Calculated properties

| Formula | Symmetry | Theory | Remark | Energy gain of the FM state over the most stable alternative spin configuration [meV per magnetic atom] |
|---|---|---|---|---|
| CuCrF6 | R-3 | r2SCAN+U | - | -136 |
| Cl4 Cr2 Ni1 S2 | P-1 | r2SCAN+rVV10 | the magnetic order is undecided | -42 |
| Co1 Cs3 S3 | P63/m | r²SCAN | - | -2 |
| Cr1 Ni1 O3 | R3c | r2SCAN+rVV10 | - | 25.6 |
| Fe1 O6 Re1 Rh1 | P-421m | r2SCAN+rVV10 | - | -96 |
| argentic fluoride | Cmce | r²SCAN | - | -67.4 |
| La2NiTcO6 | P21/c | r2SCAN+U | - | -105.4 |
| LaMnNi4 | P63/mmc | r²SCAN | - | 101 |
| Cr1 O5 Y2 | Pnma | r2SCAN+U | - | -1 |
| Fe2 K1 O6 Sr1 | Fm-3m | r²SCAN | - | 81 |
| Fe1 Ni1 O5 P1 | C2/c | r2SCAN+U | - | -64 |
| CuNi4O5 | C2/m | r2SCAN+rVV10 | - | -98 |
| Co2 Ni1 Pt1 | P42/mmc | r²SCAN | - | 164 |
| As2 Cr1 O7 | P1 | r2SCAN+U | the magnetic order is undecided | 0.5 |
| TiVF6 | R-3 | r2SCAN+U | - | 8 |
| F6 Fe2 Mg1 | Cmmm | r2SCAN+U | the magnetic order is undecided | -11 |